Calculated properties

PBE+D3(BJ) run on Mo3 Re1 S8 in P6̄m2, no. 187 finished: cell volume (Z = 1) = 205.7 Å³
AM05 run on Pb2 S1 Sn1 Te2 in Imm2, no. 44 finished: unit cell volume = 362.1 Å³, number of atoms in the cell = 12
DFT-r2SCAN run on BaC4O4 in I4/mcm finished: unit cell volume (Z = 4) = 504.0 Å³
r2SCAN+rVV10 run on Ba1 Te8 Zr4 in R3̄m, no. 166 finished: unit-cell volume (hexagonal axes, Z = 3) = 1399 Å³
DFT-r2SCAN run on Ge3 Os1 Y1 in I4mm, no. 107 finished: volume of the conventional unit cell (10 atoms) = 191.8 Å³
DFT-r2SCAN run on ScMoN2 in P63/mmc finished: unit-cell volume (8 atoms) = 84.56 Å³, volume per atom = 10.57 Å³
DFT-r2SCAN run on Ca2 N1 Sb1 Zn1 in P2₁/m, no. 11 finished: unit cell volume = 219.5 Å³, number of atoms in the cell = 10
DFT-PBEsol run on bcc vanadium metal finished: cell volume V = 25.92 Å³, number of atoms in the cell = 2
DFT-r2SCAN run on Ag1 Ca2 Zn16 in R3m, no. 160 finished: cell volume V (hexagonal axes) = 909.7 Å³, number of formula units Z = 3
r2SCAN+rVV10 run on Bi1 Cl6 Cs2 Rb1 in P2₁/c, no. 14 finished: unit cell volume (Z = 2) = 722.2 Å³
DFT-r2SCAN run on Cl1 Ga1 Te1 in Pnnm, no. 58 finished: volume of the conventional unit cell = 362.2 Å³, number of atoms in the cell = 12
DFT-r2SCAN run on As5 Ge1 Ta3 in C2, no. 5 finished: cell volume = 299.5 Å³, number of formula units Z = 2
DFT-PBEsol run on PdSeI2 in P-1 finished: conventional cell volume (Z = 2) = 225.4 Å³, volume per atom = 28.17 Å³
r2SCAN+SOC run on Al1 Ga5 In1 P7 in R3m, no. 160 finished: conventional cell volume (hexagonal axes, Z = 3) = 883.7 Å³
DFT-r2SCAN run on Cs1 H1 Mo1 O9 P2 in P2₁/c, no. 14 finished: cell volume (56 atoms) = 872.5 Å³
DFT-r2SCAN run on Hf3 O8 Sn1 in P1, no. 1 finished: unit-cell volume (12 atoms) = 139.9 Å³
r2SCAN+U run on Co2P5O15 in P2/c finished: unit-cell volume = 531.5 Å³, number of formula units Z = 2
DFT-HSE06 run on MgF2 in Pbcn finished: unit cell volume = 129.5 Å³, number of atoms in the cell = 12
vdW-DF3-opt1 run on Be1 Cd3 Se1 Te3 in Cm, no. 8 finished: unit cell volume = 475.6 Å³, number of atoms in the cell = 16
DFT-r2SCAN run on Nb1 O8 Ti3 in P2/m, no. 10 finished: cell volume V = 129.5 Å³, number of atoms in the cell = 12
DFT-r2SCAN run on titanium monoaluminide in Cm, no. 8 finished: unit-cell volume = 194.0 Å³, number of atoms in the cell = 12
DFT-r2SCAN run on Tb2Pd3Al9 in Cmcm finished: cell volume (Z = 4) = 949.8 Å³
r2SCAN+rVV10 run on MoO3(SeO2)(NO2) in I4cm finished: cell volume (Z = 4) = 587.2 Å³
optB88-vdW run on S1 Se1 Ti1 in P3m1, no. 156 finished: unit cell volume (Z = 1) = 62.51 Å³